DFT results

With r2SCAN with HSE06 band edges, we obtain for a Ni-on-Sb antisite in AgNiS3Sb (#19) an acceptor ionization energy (-1/0) of 0.95 eV and a (-1/0) thermodynamic transition level below the conduction band edge of 0.77 eV. With HSE06, we obtain for a S monovacancy in Ag2GaInS4 (#82) a (0/+2) thermodynamic transition level above the valence band edge of 0.75 eV, a (0/+2) thermodynamic transition level below the conduction band edge of 1.08 eV, an acceptor ionization energy (-1/0) of 1.82 eV and a (-1/0) thermodynamic transition level below the conduction band edge of 0.01 eV. With HSE06, we obtain for Br6LaNa2Tl (#146) a calculated E_g of 4.85 eV. Calculations on F2IrO (#29) with r2SCAN+rVV10 yield a plasma frequency of 0.97 eV, an RMS Fermi velocity of 0.97 ×10⁵ m/s, an electrical resistivity times electron MFP of 65.4 ×10⁻¹⁶ Ω m², a lowest plasma frequency ω_p of 0.19 eV, a max. plasma freq. of 1.24 eV and a product of bulk resistivity and mean free path (ρ_0λ) along the optimal axis of 42.0 ×10⁻¹⁶ Ω m².